Calculated properties

compound; space group; system; theory; remark; result
Sn₂Ge₃Se₂Te₃; Imm2; -; PBEsol; -; volume 26.4 Å³/atom
aluminate sodalite Cd₄Al₆O₁₂S; -; -; r2SCAN; -; static dielectric constant 6.7
Al₂MoO₆; P4₂/mnm; -; Boltzmann equation in r²SCAN+U; -; "share of the lattice thermal conductivity that is tunnelling between modes in r2SCAN+U at 300 K 5.61 %; ratio of the best direction's lattice thermal conductivity to the worst's at 300 K by the Boltzmann equation in r2SCAN+U 1.17; lattice thermal conductivity in its worst direction at 300 K by the Boltzmann equation in r2SCAN+U 11.45 W/(m K); mean width of the phonons, as a share of their frequency, in r2SCAN+U at 300 K 1.9 %; mean lattice thermal conductivity at 300 K by the Boltzmann equation in r2SCAN+U 12.77 W/(m K)"
Na₃NiIn₂O₆; C2/m; -; r²SCAN+U; -; "nearest neighbours (Ni–O) 1.92 Å; nearest neighbours (In–O) 2.16 Å; nearest neighbours (Na–O) 2.33 Å"
BaNi2SbAs; I4mm; -; r2SCAN; -; "nearest neighbours (Ni–As) 2.34 Å; nearest neighbours (Ni–Sb) 2.50 Å; nearest neighbours (Ba–As) 3.51 Å"
Te₂Se; C2; temperature: 300, bands: hse06, carriers: holes, doping: 19; phonons at Γ and the response to a field (r²SCAN); -; "static permittivity, as AMSET was given it 20.8; polar phonon's effective energy 14 meV"
(112̄0) Ru₅Rh surface; P6̄m2; 4.0 Å thick; HSE06; -; theoretical band gap 0.00 eV
BaSr3Ti4O12; Amm2; -; rigid-ion Morse (force field); without LO-TO splitting; highest zone-center phonon frequency 838 cm-1
ScZrSb₂; I4₁/amd; -; r²SCAN+rVV10; -; "mean Bader charge (Sc) 1.55 e; mean Bader charge (Zr) 1.53 e; mean Bader charge (Sb) -1.54 e"
HfMnAu₄; C2/m; under +1.5% shear between [010] and [100]; PET-OMat-S (machine-learned potential); -; lowest optical phonon at the zone centre (negative if imaginary) 63.80 cm⁻¹
Ba₅SrZrO₈; Immm; -; SevenNet-l3i5 (machine-learned potential); -; "shear modulus (Hill average) 40.66 GPa; Young's modulus (Hill average) 102.7 GPa; highest zone-centre vibration of the computed cell 525.3 cm⁻¹; energy of mixing from Sr6ZrO8 and Ba6ZrO8 in the Fm-3m structure 14.45 meV/atom; Poisson's ratio (Hill average) 0.263; longitudinal speed of sound in a polycrystal 4.916 km/s"
La₃Si₂O; C2/c; -; r2SCAN; -; "wavelength (dip in reflectance) 680 nm; reflectance (dip in reflectance) 40 %"